Calculated properties

DFT (r2SCAN) predicts that rhombohedral LiBiF₆ (lithium hexafluorobismuthate) (#148) has a mean Bader charge (Li) of 0.93 e, a mean Bader charge (Bi) of 3.04 e and a mean Bader charge (F) of -0.66 e.

DFT (r2SCAN) predicts that tetragonal CaSc₂Pd₉ (#123) has a mean Bader charge (Ca) of 1.33 e, a mean Bader charge (Sc) of 1.67 e and a mean Bader charge (Pd) of -0.52 e.

r2SCAN+U predicts that monoclinic Li₂CuFeO₄ (#10) has a mean Bader charge (Li) of 0.90 e, a mean Bader charge (Cu) of 1.37 e, a mean Bader charge (Fe) of 1.88 e and a mean Bader charge (O) of -1.26 e.

r2SCAN+U gives tetragonal CaZn₂MnF₈ (#82) a mean Bader charge (Ca) of 1.70 e, a mean Bader charge (Zn) of 1.50 e, a mean Bader charge (Mn) of 1.69 e and a mean Bader charge (F) of -0.80 e.

DFT (r2SCAN) gives hexagonal ordered ScSe₀.₂₅S₀.₇₅ (#194) a mean Bader charge (Sc) of 1.61 e, a mean Bader charge (Se) of -1.44 e and a mean Bader charge (S) of -1.66 e.

r2SCAN+U+rVV10 predicts that monoclinic GdCrCl₆ (#5) has a mean Bader charge (Gd) of 2.10 e, a mean Bader charge (Cr) of 1.66 e and a mean Bader charge (Cl) of -0.63 e.

DFT (r2SCAN) gives orthorhombic Li₂Lu₃Ge₃ (#63) a mean Bader charge (Li) of 0.83 e, a mean Bader charge (Lu) of 1.43 e and a mean Bader charge (Ge) of -1.98 e.

DFT (r2SCAN) gives scheelite-type sodium technetate(VII) (#88) a mean Bader charge (Na) of 0.92 e, a mean Bader charge (Tc) of 2.63 e and a mean Bader charge (O) of -0.89 e.

DFT (r2SCAN) gives Na3Tl3CoO8 (R-3m) a mean Bader charge (Na) of 0.88 e, a mean Bader charge (Tl) of 1.51 e, a mean Bader charge (Co) of 1.66 e and a mean Bader charge (O) of -1.10 e.

r2SCAN+rVV10 gives trigonal TlSbO₃ (#163) a mean Bader charge (Tl) of 0.77 e, a mean Bader charge (Sb) of 3.03 e and a mean Bader charge (O) of -1.27 e.

DFT (r2SCAN) predicts that hexagonal Zr₅PdSb₃ (#193) has a mean Bader charge (Zr) of 1.21 e, a mean Bader charge (Pd) of -1.33 e and a mean Bader charge (Sb) of -1.57 e.

DFT (r2SCAN) gives monoclinic NaGa(SeO₄)₂ (#12) a mean Bader charge (Na) of 0.91 e, a mean Bader charge (Ga) of 2.11 e, a mean Bader charge (Se) of 3.01 e and a mean Bader charge (O) of -1.13 e.

DFT (r2SCAN) predicts that rhombohedral ScHf₂Rh₄Zn (#166) has a mean Bader charge (Sc) of 1.59 e, a mean Bader charge (Hf) of 1.69 e, a mean Bader charge (Rh) of -1.30 e and a mean Bader charge (Zn) of 0.22 e.

DFT (r2SCAN) gives tetragonal CaCuAgGa₂ (#119) a mean Bader charge (Ca) of 1.42 e, a mean Bader charge (Cu) of -0.34 e, a mean Bader charge (Ag) of -0.59 e and a mean Bader charge (Ga) of -0.25 e.

DFT (r2SCAN) predicts that Li11Nb12O36 (P1) has a mean Bader charge (Li) of 0.91 e, a mean Bader charge (Nb) of 2.88 e and a mean Bader charge (O) of -1.24 e.

DFT (r2SCAN) gives tetragonal SrAl₂ (#129) a mean Bader charge (Sr) of 1.26 e and a mean Bader charge (Al) of -0.63 e.

r2SCAN+rVV10 gives BaSrPd (C2/m) a mean Bader charge (Ba) of 0.90 e, a mean Bader charge (Sr) of 0.84 e and a mean Bader charge (Pd) of -1.74 e.

DFT (r2SCAN) gives orthorhombic Ti₄V₃Mn₅ (#38) a mean Bader charge (Ti) of 1.17 e, a mean Bader charge (V) of -0.01 e and a mean Bader charge (Mn) of -0.93 e.

DFT (r2SCAN) predicts that hexagonal Lu₈CoIn₃ (#186) has a mean Bader charge (Lu) of 1.19 e, a mean Bader charge (Co) of -2.87 e and a mean Bader charge (In) of -2.22 e.

DFT (r2SCAN) gives monoclinic Pd₅P₂ (#15) a mean Bader charge (Pd) of -0.01 e and a mean Bader charge (P) of 0.02 e.

DFT (r2SCAN) predicts that orthorhombic HfFeAl (#74) has a mean Bader charge (Hf) of 1.16 e, a mean Bader charge (Fe) of -1.48 e and a mean Bader charge (Al) of 0.31 e.

DFT (r2SCAN) gives tetragonal Ba₂InZrO₆ (#123) a mean Bader charge (Ba) of 1.59 e, a mean Bader charge (In) of 1.98 e, a mean Bader charge (Zr) of 2.64 e and a mean Bader charge (O) of -1.30 e.

r2SCAN+rVV10 gives orthorhombic KZr₂Te₆ (#38) a mean Bader charge (K) of 0.80 e, a mean Bader charge (Zr) of 1.74 e and a mean Bader charge (Te) of -0.71 e.

DFT (r2SCAN) gives Y3PtZn3Ge2 (P-62m) a mean Bader charge (Y) of 1.66 e, a mean Bader charge (Pt) of -1.78 e, a mean Bader charge (Zn) of 0.02 e and a mean Bader charge (Ge) of -1.64 e.

DFT (r2SCAN) predicts that monoclinic NiPtCu₂ (#12) has a mean Bader charge (Ni) of 0.16 e, a mean Bader charge (Pt) of -0.57 e and a mean Bader charge (Cu) of 0.20 e.

r2SCAN+rVV10 gives triclinic C₁₇H₁₆F₂O₂ (#2) a mean Bader charge (C) of 0.15 e, a mean Bader charge (H) of 0.08 e, a mean Bader charge (O) of -1.25 e and a mean Bader charge (F) of -0.69 e.

r2SCAN+U+rVV10 gives monoclinic Fe₂PdBr₈ (#12) a mean Bader charge (Fe) of 1.40 e, a mean Bader charge (Pd) of 0.51 e and a mean Bader charge (Br) of -0.41 e.

DFT (r2SCAN) gives YIr4Ga6 (P-6m2) a mean Bader charge (Y) of 1.83 e, a mean Bader charge (Ir) of -1.31 e and a mean Bader charge (Ga) of 0.57 e.

DFT (r2SCAN) predicts that tetragonal CaMgIrGe₂ (#119) has a mean Bader charge (Ca) of 1.40 e, a mean Bader charge (Mg) of 1.60 e, a mean Bader charge (Ir) of -1.39 e and a mean Bader charge (Ge) of -0.81 e.

DFT (r2SCAN) predicts that B2 ScCd (Pm-3m) has a mean Bader charge (Sc) of 1.45 e and a mean Bader charge (Cd) of -1.45 e.

DFT (r2SCAN) predicts that orthorhombic Ca₂Pt₂Ga (#71) has a mean Bader charge (Ca) of 1.39 e, a mean Bader charge (Pt) of -1.45 e and a mean Bader charge (Ga) of 0.12 e.

DFT (r2SCAN) predicts that hexagonal ScHfPd₄Ga₂ (#187) has a mean Bader charge (Sc) of 1.68 e, a mean Bader charge (Hf) of 1.84 e, a mean Bader charge (Pd) of -1.03 e and a mean Bader charge (Ga) of 0.31 e.